DFT results

| Formula | Space group | System | Functional | Result | experiment |
|---|---|---|---|---|---|
| monoclinic C9H7NO | P2_1/c, No. 14 | - | r2SCAN+rVV10 | average partial charge on carbon by Bader partitioning 0.17 e; average partial charge on hydrogen by Bader partitioning 0.15 e; average partial charge on oxygen by Bader partitioning -1.23 e; average partial charge on nitrogen by Bader partitioning -1.36 e | - |
| LiIrSi2O6 | C2/c | - | DFT-r2SCAN | calculated band gap Eg 2.56 eV | - |
| SrCu2Ga5 | Immm | - | DFT-r2SCAN | absolute value of the nuclear quadrupole coupling constant of copper 5.92 MHz; highest NQR transition frequency for Cu 3.01 MHz | - |
| magnesite (MgCO3) | R-3c, No. 167 | - | revTPSS | ΔHf -2.04 eV per atom | formation enthalpy -1095.8 kJ/mol (298 K) |
| B2 RhAl | Pm-3m | -2% biaxial strain in the (110) plane | DFT-HSE06 | cell volume per atom 12.7 A^3/atom | - |
| BaCu2Ge | Pmmn | - | DFT-r2SCAN | cell volume per atom 21.7 A^3/atom | - |
| tetragonal Cr3Co4Si | I4/mmm, No. 139 | - | DFT-PBEsol | density of electronic states g(E) within roughly 0.2 eV on either side of the Fermi level 0.790 states/eV per atom; spin polarization ratio near the Fermi energy 82.74 %; maximum local spin moment 1.914 μB; magnetocrystalline anisotropy energy (MAE, easy axis positive) -0.004 meV/atom; MAE per unit volume (positive for easy-axis anisotropy) -0.065 MJ/m³; atomic orbital magnetic moment (most magnetic element) -0.005 μB | - |
| tetragonal Ba10SrLa | I4/mmm, No. 139 | - | DFT-r2SCAN | ΔHf 0.05 eV per atom | - |
| cubic Ca6SnO8 | Fm-3m, No. 225 | - | DFT-PBEsol | ΔHf -2.81 eV per atom | - |
| orthorhombic La2AlGe3 | Imm2, No. 44 | - | DFT-r2SCAN | La 5d orbital occupancy per atom 2.2; mean energy of the filled lanthanum 5d states measured from the Fermi level -2.35 eV; La 4f orbital occupancy per atom 0.2; mean energy of the filled lanthanum 4f states measured from the Fermi level -1.66 eV; Al 3p orbital occupancy per atom 2.0; mean energy of the filled aluminum 3p states measured from the Fermi level -3.43 eV | - |
| Sc6SnAs2Te3 | C2/m | - | DFT-r2SCAN | ΔHf -1.34 eV per atom | - |
| CaAgGa2Ge | I4mm | - | DFT-r2SCAN | volumetric mass density 5.902 g cm⁻³; average distance from each atom to its closest neighbor 2.714 Å; unit-cell parameter a 4.200 Å; unit-cell edge length c 11.49 Å; mean distance d_avg of the 5 nearest atoms from the Ag site 2.613 Å | - |
| hexagonal Ba3PN | P6_3/mmc, No. 194 | - | r2SCAN+rVV10 | hull distance 14 meV/atom; cohesive energy Ec 3.98 eV per atom; volumetric mass density 5.25 g cm⁻³ | - |
| tetragonal Fe5Pt4Mn | P4/mmm, No. 123 | - | DFT-PBEsol | cell volume per atom 13.2 A^3/atom | - |
| rhombohedral InHf3F15 | R-3c, No. 167 | - | DFT-r2SCAN | highest longitudinal-optic (LO) polar mode frequency 615 cm-1 | - |
| monoclinic C16H18 | P2_1/c, No. 14 | - | r2SCAN+rVV10 | me* (DOS) 1.6 m₀; effective density of states at the conduction band edge at 300 K 5e+19 per cm³; energy separation to the next conduction band 0.07 eV; hole mass 5.5 m₀; m*_DOS,h 5.4 m₀; valence-band effective DOS at 300 K 3.2e+20 per cm³ | - |